Task: estimate the DFT (r2SCAN) result for hexagonal Au1 Ge1 N1 [P63mc].
Answer: density 10.80 g/cm³, energy above competing phases 92 meV/atom and cohesive energy 4.03 eV/atom

Q: What does r2SCAN+rVV10 give for wurtzite mercuric selenide?
A: The density is 8.00 g/cm³, the cohesive energy is 1.95 eV/atom and the states at Fermi level is 0.007 per eV per atom.
In the lab, HgSe (F-43m) shows a density of 8.25 g/cm³ (300 K) and a cohesive energy of 344 kJ/mol (heats of formation).

Task: estimate the a learned potential result for amorphous Si-Sc-O (cation ratio Si:Sc = 94:6).
Answer: density 2.231 g/cm³, number density 65.833 atoms/nm³ and mean coordination of the cations 4.048

Q: What does DFT (r2SCAN) give for orthorhombic B4 Sc1 Ta1 [Pbam]?
A: The density is 7.29 g/cm³, the energy above competing phases is 276 meV/atom, the cohesive energy is 6.80 eV/atom and the states at Fermi level is 0.13 per eV per atom.

Task: estimate the DFT (r2SCAN) result for monoclinic H4 I4 N1 Sm1 [P2/c].
Answer: density 3.75 g/cm³ and energy above competing phases 17 meV/atom

Q: What does r2SCAN+rVV10 give for tetragonal S1 Sr2 [P4/nmm]?
A: The density is 3.16 g/cm³.

Task: estimate the DFT (r2SCAN) result for orthorhombic Ga1 O1 Zr3 [Cmcm].
Answer: density 7.04 g/cm³, energy above competing phases -2 meV/atom, cohesive energy 6.05 eV/atom and states at Fermi level 0.47 per eV per atom

Q: What does r2SCAN+U give for triclinic Ga1 In1 Ni2 O5 [P-1]?
A: The density is 6.43 g/cm³ and the energy above competing phases is 38 meV/atom.

Task: estimate the DFT (r2SCAN) result for tetragonal Al2 Hg5 Te8 [I-4m2].
Answer: density 6.77 g/cm³, energy above competing phases 6 meV/atom and cohesive energy 2.17 eV/atom

Task: estimate the DFT (r2SCAN) result for hexagonal silicon dioxide (SiO2) [P6322].
Answer: density 2.12 g/cm³
As measured, SiO2 (phase not stated) has a density of 2.65 g/cm³ (crystalline).

Q: What does r2SCAN+rVV10 give for amorphous ZTO (Sn:Zn = 80:20) (remark: a learned potential made the glass)?
A: The density is 6.489 g/cm³, the Young's modulus is 120.211 GPa, the mean coordination of the cations is 5.611, the mean bond length is 2.058 Å and the formation energy is -1.719 eV/atom.

Q: What does r2SCAN+U give for FeScW2O8 [P-1]?
A: The density is 7.17 g/cm³.

Q: What does r2SCAN0 give for triclinic F48 In7 Pb1 Sc7 Sn1 [P1]?
A: The density is 3.87 g/cm³.

Q: What does DFT (PBEsol) give for hexagonal F6 K2 W1 [P-62m]?
A: The density is 5.162 g/cm³, the mean distance to the nearest neighbour is 2.256 Å, the lattice constant a is 6.416 Å, the lattice constant c is 3.393 Å and the mean distance from the W site to its 9 nearest neighbours is 2.149 Å.

Task: estimate the DFT (r2SCAN) result for rhombohedral Cu1 Lu3 O5 [R-3].
Answer: density 9.14 g/cm³, energy above competing phases 117 meV/atom and cohesive energy 6.64 eV/atom

Task: estimate the DFT (r2SCAN) result for Ti2Fe2RhIrGa2 [P-4m2].
Answer: density 10.1 g/cm³